Simulation summary

According to r2SCAN, Ga<sub>3</sub>NiY (No. 119) has an average net Bader charge per Y atom of 1.66 e, an average net Bader charge per Ni atom of -0.49 e and an average net Bader charge per Ga atom of -0.39 e.
According to r2SCAN, Ru<sub>4</sub>CrTa<sub>5</sub> (No. 123) has an average net Bader charge per Ta atom of 1.02 e, an average net Bader charge per Cr atom of -0.24 e and an average net Bader charge per Ru atom of -1.22 e.
At the r2SCAN level, Zn<sub>2</sub>GeAs<sub>4</sub> (No. 62) shows an average net Bader charge per Zn atom of 0.61 e, an average net Bader charge per Ge atom of 0.45 e and an average net Bader charge per As atom of -0.42 e.
According to r2SCAN, Pd8GaSi2 (C2/m) has an average net Bader charge per Pd atom of -0.33 e, an average net Bader charge per Ga atom of 0.61 e and an average net Bader charge per Si atom of 1.00 e.
According to r2SCAN+rVV10, C13H12O5 (P21) has an average net Bader charge per C atom of 0.38 e, an average net Bader charge per H atom of 0.08 e and an average net Bader charge per O atom of -1.19 e.
At the r2SCAN+rVV10 level, Po3Br (P-1) shows an average net Bader charge per Po atom of 0.21 e and an average net Bader charge per Br atom of -0.62 e.
At the r2SCAN level, CaMg8Ni4 (I4/mmm) shows an average net Bader charge per Ca atom of 1.28 e, an average net Bader charge per Mg atom of 1.29 e and an average net Bader charge per Ni atom of -2.91 e.
According to r2SCAN, Ti3Pd4Al (Pmma) has an average net Bader charge per Ti atom of 1.33 e, an average net Bader charge per Pd atom of -1.33 e and an average net Bader charge per Al atom of 1.30 e.